DFT (r2SCAN) run on Ag₂ZnSiO₄ [I4̄] finished: highest polar longitudinal frequency = 947 cm-1
r2SCAN+rVV10 shifted to the HSE06 gap run on Ce₃Au₃Sb₄ [I4̄3d] finished: refractive index at long wavelengths = 4.40, electronic permittivity = 19.3, refractive index at 589 nm = 5.65, onset of direct absorption at 1 per μm = 1.16 eV, theoretical onset above band gap = 0.26 eV, onset of direct absorption at 10 per μm = 1.65 eV
DFT (r2SCAN) run on Ca2CuIn3 [Cm] finished: resistivity times mean free path along worst axis = 24.3 ×10⁻¹⁶ Ω m²
DFT (r2SCAN) run on NiPd₁₂Zn₃ [P4/mmm] finished: net magnetic moment = 0.1 μB per atom
DFT (r2SCAN) run on (1 1 6)-oriented V₂Mo₃H surface [I4̄m2] finished: surface energy = 3.0 J/m²
r2SCAN, Reuss's bound at 300 K run on PtGeS [Pca2₁] finished: Reuss bulk modulus at 300 K by r2SCAN = 141.9 GPa
r2SCAN with HSE06 band edges run on GaAlN₂ [P3m1], Al-on-Ga antisite defect, in the growth limit that most favours this defect finished: formation energy with Fermi level at valence band top (charge 0) = -0.10 eV
vdW-DF2 run on Tl2NbO3F [I4mm] finished: lowest optical phonon at the zone centre (negative if imaginary) = -78.70 cm⁻¹
r2SCAN shifted to the HSE06 gap + SOC run on Pb₃(SeO₃)₂Cl₂ [C2/c] finished: onset of direct absorption at 1 per μm = 3.82 eV, theoretical onset above band gap = 0.08 eV, onset of direct absorption at 10 per μm = 4.33 eV, direct absorption at 589 nm = 0.00 per μm, efficiency of an ideal solar cell 0.5 μm thick by direct absorption = 0.3 %
DFT (r2SCAN) run on (0 0 1)-oriented Mo₂As surface [P4/nmm] finished: surface energy = 1.1 J/m²
SOGGA run on NbAg₃ [Fm3̄m] finished: formation energy = 0.3 eV per atom
r2SCAN with HSE06 band edges run on Sr₂MgTeO₆ [C2/m], Mg-on-Sr antisite defect, in the growth limit that most favours this defect finished: formation energy with Fermi level in mid gap = 1.58 eV
r2SCAN+rVV10 run on InGe₃Te [R3̄m] finished: formation energy = -0.1 eV per atom
DFT (r2SCAN) run on (202̄5)-oriented Mg₂Ir₃Si surface [R3̄m] finished: surface energy = 1.8 J/m²
DFT (r2SCAN) run on KRh₂P₂ [I4/mmm] (remark: metallic, and in good metals electrons carry most of the heat) finished: electronic thermal conductivity by Wiedemann Franz at 300 K = 37 W/(m K), bulk over shear modulus = 1.63, longitudinal sound speed = 4.64 km/s, transverse sound speed = 2.70 km/s, mean sound speed = 2.99 km/s, Debye temperature = 328 K, minimum lattice thermal conductivity = 0.76 W/(m K)
HSE03 run on KNa₂TlBr₄ [P2/m] finished: theoretical band gap = 4.1 eV
DFT (r2SCAN) run on Ca₃Cu₃Si [C2/m] finished: unscreened plasma energy of free electrons = 3.27 eV, least unscreened plasma energy over polarisations = 2.09 eV, lowest plasmon = 11.77 eV, plasmonic quality −ε1/ε2 at 633 nm = 0.74, sunlight absorbed by an opaque piece = 38 %, daylight through a 10 nm film = 41 %
DFT (r2SCAN) run on Cu₇S₃Cl₄ [R3] finished: volume = 19 Å³ per atom
DFT (r2SCAN) run on amorphous Si₀.₆₈Zn₀.₁₅Al₀.₁₂La₀.₀₅O₁.₇₆₅ (remark: a learned potential made the glass) finished: static dielectric constant = 5.894
r2SCAN+rVV10 run on Y₈Si₃PTe₄ [R3̄m] finished: colour CIELAB (L*) = 66, colour CIELAB (a*) = 2, colour CIELAB (b*) = 4, colour CIELAB (C*) = 4
r2SCAN with HSE06 band edges run on ilmenite magnesium metastannate, H in an interstitial position, in the growth limit that most favours this defect (remark: further charges may be stable) finished: formation energy with Fermi level at valence band top (charge +1) = -1.99 eV, formation energy with Fermi level at valence band top (charge -1) = 6.76 eV
DFT (r2SCAN) run on Ca2TiO(PO4)2 [Cc] (remark: signs depend on the cell's orientation) finished: piezoelectric stress coefficient (e11) = -0.38 C/m², piezoelectric stress coefficient (e12) = -0.18 C/m², piezoelectric stress coefficient (e13) = -0.75 C/m², piezoelectric stress coefficient (e15) = -0.37 C/m², piezoelectric stress coefficient (e24) = -0.06 C/m², piezoelectric stress coefficient (e26) = 0.05 C/m²
DFT (LDA) run on Pt₃Ni₃Ge₄ [Cm] finished: density of states within about 0.2 eV of the Fermi level = 0.439 states/eV per atom
DFT (r2SCAN) run on Ti₂CoIrAs₂ [Pm] finished: mean Bader charge (Ti) = 1.47 e, mean Bader charge (Co) = -0.62 e, mean Bader charge (Ir) = -1.22 e, mean Bader charge (As) = -0.55 e
DFT (r2SCAN) run on K₂TbNpO₆ [Fm3̄m] finished: distance to the next conduction band = 0.80 eV, hole mass = 2.3 m_e, hole density of states mass = 23 m_e, effective density of valence states at 300 K = 2.8e+21 per cm³, distance to the next valence band = 0.00 eV
DFT (r2SCAN) run on TiNi6Sn [P4/mmm] finished: electrons per atom (filled shells, Sn 5p) = 3.0, band centre from the Fermi level (filled shells, Sn 5p) = -4.69 eV
r2SCAN+rVV10 run on YPSe₂S₂ [P1̄], absolute temperature 600 K finished: frequency below which heat is carried in 100 nm grains (50%) = 34 cm-1, frequency below which heat is carried in 100 nm grains (90%) = 109 cm-1
DFT (r2SCAN) run on Ti3VIn2N2 [P3m1] finished: states at the Fermi level = 0.46 per eV per atom
r2SCAN+rVV10 shifted to the HSE06 gap run on SrCl2·2H2O [C2/c] finished: refractive index at 589 nm (at 12° from a) = 1.66, refractive index at 589 nm (along b) = 1.67, refractive index at 589 nm (at 28° from c) = 1.71 [experiment: refractive index = 1.594 (at 589 nm)]
r2SCAN + SOC run on TiCoGe [P6̄2m] finished: orbital moments (spins along c, Co) = 0.043 μB, orbital moments (spins along a, Co) = 0.050 μB
vdW-DF-cx run on tantalum pentoxide (Ta₂O₅) [Cmmm] finished: theoretical widest gap near the Fermi level = 2.039 eV, theoretical gap between filled and empty levels = 2.039 eV [experiment: Ta2O5 (phase not stated): band gap = 3.9 eV]
rev-vdW-DF2 run on YNi₄Sb₂ [P4₂/mnm], neutral vacancy on the Sb sublattice, 28 atoms per supercell, pure elements as reference (remark: doubtful: it includes the strain energy of another functional's geometry) finished: formation energy = 2.0 eV